Simulation summary

| Crystal | Symmetry | Method | Result |
|---|---|---|---|
| monoclinic Nb4Co3RuAl2 | C2 | hybrid DFT (HSE06) | cell volume V (20 atoms) 291.7 Å³; volume per atom 14.59 Å³ |
| orthorhombic Pb5ZrTi4O15 | Cmm2 | DFT (r2SCAN) | cell volume V (50 atoms) 669.5 Å³ |
| Al2SbP | I-42d | DFT (r2SCAN) | cell volume V 391.8 Å³; number of formula units Z 4; volume per atom 24.49 Å³ |
| tetragonal LaNiCuSi2 | I-4m2 | r2SCAN+rVV10 | cell volume V (10 atoms) 164.6 Å³ |
| tetragonal TaSiGe2 | P-4m2 | DFT (PBE) | cell volume V (4 atoms) 96.17 Å³ |
| tetragonal In4AlN5 | I-4m2 | GFN1-xTB (tight binding) | cell volume V 324.2 Å³; number of formula units Z 2; volume per atom 16.21 Å³ |
| trigonal GeBi2Sb2S7 | P3m1 | DFT (LDA) | cell volume V 272.8 Å³; number of formula units Z 1 |
| orthorhombic MnZrN2 | Pnma | hybrid DFT (HSE06) | cell volume V 213.8 Å³; number of formula units Z 4 |
| orthorhombic SrCu3Ga2 | Cmcm | DFT (r2SCAN) | cell volume V (Z = 4) 420.5 Å³; volume per atom 17.52 Å³ |
| AlSnF5 | P21 | DFT (r2SCAN) | cell volume V 187.3 Å³; number of atoms in the cell 14 |
| Heusler LiPd2Si | - | DFT (PBEsol) | cell volume V 203.0 Å³; number of formula units Z 4 |
| rhombohedral NdPaC2 | R-3m | hybrid DFT (HSE06) | cell volume V (hexagonal axes, 12 atoms) 210.4 Å³ |
| C10H17 | P-1 | HSE06+D3 | cell volume V (Z = 2) 419.0 Å³ |
| tetragonal Mg2ZrCu | I4/mmm | r2SCAN-L | cell volume V (Z = 4) 303.5 Å³ |
| triclinic Sc2InAl2N5 | P-1 | DFT (r2SCAN) | cell volume V 211.1 Å³; number of atoms in the cell 20 |
| monoclinic Pd2Se3 | C2/m | DFT (r2SCAN) | cell volume V (20 atoms) 420.0 Å³; volume per atom 21.00 Å³ |
| hexagonal TiNbAlN | P-6m2 | DFT (r2SCAN) | cell volume V 108.5 Å³; number of formula units Z 2; volume per atom 13.57 Å³ |
| tetragonal IrCoSi4 | P4/mmm | PET-OMAD-S (machine-learned potential) | cell volume V 82.97 Å³; number of atoms in the cell 6 |
| tetragonal Y3Sc2AlN6 | P4/mmm | hybrid DFT (HSE06) | cell volume V (12 atoms) 152.2 Å³; volume per atom 12.68 Å³ |
| RbSrF3 | P21/m | DFT (r2SCAN) | cell volume V 220.5 Å³; number of atoms in the cell 10 |
| Ba2MgZnN | P4/mmm | hybrid DFT (HSE06) | cell volume V (Z = 1) 138.4 Å³; volume per atom 27.67 Å³ |
| tetragonal Ti4RuFe3 | I4/mmm | SevenNet-l3i5 (machine-learned potential) | cell volume V (32 atoms) 425.7 Å³ |
| tetragonal Hf5Fe4Al | P4/mmm | DFT (PBEsol) | cell volume V 155.9 Å³; number of formula units Z 1 |
| CdAlPSe | R3m | PET-MAD-S 1.6 (machine-learned potential) | cell volume V (hexagonal axes, 12 atoms) 287.6 Å³; volume per atom 23.97 Å³ |
| hexagonal SrRu6As4 | P-6m2 | DFT (PBE) | cell volume V 175.2 Å³; number of atoms in the cell 11 |
| monoclinic Sn2GeSiO8 | C2/m | rigid-ion Morse (force field) | cell volume V (24 atoms) 248.6 Å³ |
| orthorhombic CrCl2 | Pnnm | DFT (PBE) | cell volume V (6 atoms) 153.5 Å³ |
| tetragonal LaCoGe3 | I4mm | BEEF-vdW | cell volume V 191.6 Å³; number of formula units Z 2 |
| hexagonal HfZr2 | P6/mmm | r2SCAN+D3(BJ)-ATM | cell volume V 67.13 Å³; number of atoms in the cell 3 |
| Mg3Al | P63/mmc | PET-MAD-S 1.6 (machine-learned potential) | cell volume V 163.8 Å³; number of formula units Z 2 |
| tetragonal Nb2Ni | I4/mcm | DFT (r2SCAN) | cell volume V 186.9 Å³; number of atoms in the cell 12 |
| tetragonal BaCaTe4 | I422 | DFT (r2SCAN) | cell volume V (12 atoms) 431.0 Å³ |